V5Ge3 (space group P63/mcm) by PBEsol -> net moment 0.81 μB per formula unit
Ni2 V1 (space group Cmcm, No. 63) by HSE06 (remark: other calculations of this phase find no net moment) -> magnetic moment 1.33 μB per formula unit
B4 Er1 Fe3 O12 (space group R32, No. 155) by PBE (remark: 4f moments left out) -> net moment 0.00 μB/formula unit
layered perovskite Rb2MnF4 by r2SCAN+U -> magnetic moment 0.00 μB per formula unit